Calculated properties

With r²SCAN+rVV10, we obtain for C10H6Cl4CuI2N2 (#12) a net magnetic moment of 0.00 μB per formula unit.
Calculations on La6Zn2Ga (Fmmm) with r²SCAN yield a net magnetic moment of 3.09 μB per formula unit.
Calculations on Ni2MnHf2 (#71) with LDA (remark: another spin order may be lower) yield a net magnetic moment of 2.96 μB per formula unit.
With r²SCAN, we obtain for Zr3Sc12LaN16 (#139) a net magnetic moment of 0.00 μB per formula unit.
With r²SCAN, we obtain for melilite-type CoBa2Ge2O7 (remark: the magnetic order is undecided) a net magnetic moment of 0.00 μB per formula unit.
Calculations on Pt3Fe (#139) with HSE12s yield a net magnetic moment of 5.00 μB per formula unit.
Calculations on Co10Mn4VGe5 (#166) with r²SCAN yield a net magnetic moment of 23.01 μB per formula unit.
Calculations on UCrBa2O6 (#225) with r²SCAN+U yield a net magnetic moment of 0.00 μB per formula unit.